Computed values

With optB86b-vdW, we obtain for GaY3O (space group Pm-3m, no. 221) a conventional cell volume (5 atoms) of 101.6 Å³ and a volume per atom of 20.33 Å³.

With DFT-r2SCAN, we obtain for Rh3BaGe2 (space group Imma, no. 74) a conventional cell volume (Z = 4) of 436.6 Å³.

Calculations on Pd3CaTe (space group P21/m, no. 11) with DFT-r2SCAN yield a conventional cell volume (10 atoms) of 197.3 Å³.

Calculations on NbTa3 (space group Cmcm, no. 63) with PET-OMat-S (machine-learned potential) yield a unit cell volume of 292.4 Å³, a number of formula units Z of 4 and a volume per atom of 18.28 Å³.

With DFT-HSE06, we obtain for La3BiO6 (space group R-3) a cell volume V (hexagonal axes, Z = 6) of 1079 Å³.

With DFT-PBEsol, we obtain for CoNi2Ag3In6 (space group Pm) a volume of the unit cell of 212.2 Å³ and a number of formula units Z of 1.

With PET-OMAD-S+D3(BJ) (machine-learned potential), we obtain for Ga2Al2Te2SeS (space group P3m1, no. 156) a conventional cell volume of 201.0 Å³, a number of formula units Z of 1 and a volume per atom of 25.12 Å³.

Calculations on CuMo3 (space group Cmmm, no. 65) with DFT-r2SCAN yield a conventional cell volume of 118.3 Å³ and a number of formula units Z of 2.

With DFT-r2SCAN, we obtain for InTi2N MAX phase a volume of the unit cell (8 atoms) of 114.5 Å³ and a volume per atom of 14.31 Å³.

Calculations on In6S7 (space group P21/m, no. 11) with PET-MAD-S 1.6 (machine-learned potential) yield a volume of the unit cell of 606.8 Å³ and a number of formula units Z of 2.

With TM, we obtain for double perovskite La2MgGeO6 a conventional cell volume (hexagonal axes) of 351.5 Å³ and a number of atoms in the cell of 30.

With DFT-r2SCAN, we obtain for Ga3Hg4MgCa2 (space group P-4m2, no. 115) a unit-cell volume (10 atoms) of 228.8 Å³.